Simulation summary

With r²SCAN, we obtain for orthorhombic BiLaGeO5 (#61) a mean Bader effective charge QB of La of 2.23 e, a mean Bader effective charge QB of Bi of 1.95 e, a mean Bader effective charge QB of Ge of 2.44 e and a mean Bader effective charge QB of O of -1.32 e.